Calculated properties

With r2SCAN, we obtain for Gd2YCuAl3Si2 in Amm2 an avg. Bader charge (Gd) of 1.36 e, an avg. Bader charge (Y) of 1.56 e, an avg. Bader charge (Cu) of -1.64 e, an avg. Bader charge (Al) of 0.56 e and an avg. Bader charge (Si) of -2.16 e.